calcium hydride bromide (001) grown on zinc oxide (11-20) was studied in r2SCAN+rVV10, where its work per unit area to separate the interface into two free surfaces equals 0.602 J/m2, its shortest distance across the interface equals 2.61 Å and its interface dipole (ID) equals -0.265 eV. Within r2SCAN meta-GGA, CaAgAu3 (space group Cmcm) is found to have a n(Ag 4d) per atom summed over filled states of 9.9, an EF-referenced center of mass of the occupied Ag 4d partial DOS of -4.88 eV, a n(Au 5d) per atom summed over filled states of 9.8 and an EF-referenced center of mass of the occupied Au 5d partial DOS of -4.45 eV. Within r2SCAN+U, Ag6NiF8 (space group R-3) is found to have a Pugh ratio (K/G) of 4.91, a speed of longitudinal sound waves of 3.78 km/s, a S-wave velocity VS of 1.51 km/s, a vm of 1.71 km/s, a TD of 214 K and a κ_min of 0.67 W m⁻¹ K⁻¹. NbFeNiAl (space group F-43m) was studied in r2SCAN meta-GGA, where its n(Al 3p) per atom summed over filled states equals 2.5 and its EF-referenced center of mass of the occupied Al 3p partial DOS equals -3.40 eV.